Computed values

crystal  space group  method  result
Mg4Ag2In5  P2/m  DFT (r2SCAN)  elastic constant C11 86.4 GPa; elastic constant C12 35.6 GPa; elastic constant C13 43.6 GPa; elastic constant C22 84.1 GPa; elastic constant C23 32.3 GPa; elastic constant C33 90.8 GPa
Al7Ga4Sr3  #12  DFT (r2SCAN)  elastic constant C46 1.1 GPa
CuYCa2  #99  DFT (r2SCAN)  elastic constant C11 69.8 GPa; elastic constant C12 9.0 GPa; elastic constant C13 17.8 GPa; elastic constant C33 54.3 GPa; elastic constant C44 16.7 GPa; elastic constant C66 14.4 GPa
Ga2PtCa2  #12  DFT (r2SCAN)  elastic constant C46 8.0 GPa
AuCr4V5  #123  DFT (r2SCAN)  elastic constant C11 240 GPa; elastic constant C12 58.5 GPa; elastic constant C13 94.8 GPa; elastic constant C33 242 GPa; elastic constant C44 40.3 GPa; elastic constant C66 54.7 GPa
Ni4MgSi6  #121  DFT (r2SCAN)  elastic constant C11 168 GPa; elastic constant C12 165 GPa; elastic constant C13 87.7 GPa; elastic constant C33 271 GPa; elastic constant C44 45.2 GPa; elastic constant C66 9.6 GPa
La2Ru2Ga3  P-1  DFT (r2SCAN)  elastic constant C24 7.3 GPa; elastic constant C25 -8.0 GPa; elastic constant C26 0.1 GPa; elastic constant C34 18.0 GPa; elastic constant C35 -5.0 GPa; elastic constant C36 -4.3 GPa
SnBi3Ag3S8  #166  DFT (r2SCAN)  elastic constant C11 105 GPa; elastic constant C12 44.7 GPa; elastic constant C13 42.1 GPa; elastic constant C33 74.2 GPa; elastic constant C44 13.4 GPa; elastic constant C14 -0.1 GPa
Fe2Ti2O7  C2/m  r2SCAN+U  elastic constant C46 2.8 GPa
Cu2Pd4La3  #12  DFT (r2SCAN)  elastic constant C11 105 GPa; elastic constant C12 84.5 GPa; elastic constant C13 63.8 GPa; elastic constant C22 134 GPa; elastic constant C23 82.3 GPa; elastic constant C33 105 GPa
PdLa2Si2  #12  DFT (r2SCAN)  elastic constant C44 41.1 GPa; elastic constant C55 38.4 GPa; elastic constant C66 30.5 GPa; elastic constant C15 -4.8 GPa; elastic constant C25 -7.7 GPa; elastic constant C35 -22.7 GPa
Ba2PtInO6  Fm-3m  DFT (r2SCAN)  elastic constant C11 274 GPa; elastic constant C12 94.0 GPa; elastic constant C44 74.4 GPa